Simulation summary

compound	space group	functional	result
LiGaAlAsTe2	Cmc21	r2SCAN+rVV10	magnetic moment per formula unit 0.00 μB
Nb11Mo6ReO48	P1, no. 1	HSE	total magnetization 0.00 μB per formula unit